First-principles data

compound, symmetry, method, result
Na2Rh2GeO6, C2/m, r²SCAN, mean atoms-in-molecules (AIM) basin volume for Na 8.0 Å³; mean atoms-in-molecules (AIM) basin volume for Rh 12.3 Å³; mean atoms-in-molecules (AIM) basin volume for Ge 6.7 Å³; mean atoms-in-molecules (AIM) basin volume for O 13.0 Å³
MgAg7, Fm-3m, r²SCAN, ωp 8.70 eV; RMS Fermi velocity 13.6 ×10⁵ m/s; ρλ 9.08 ×10⁻¹⁶ Ω m²
Y2Ni3Si, P63/mmc, r²SCAN, Si-site Vzz 0.33 ×10²¹ V/m²; ηQ(Si) 0.00
RbKIn2Pb2, P4mm, r²SCAN, atomic volume 36.4 Å³/atom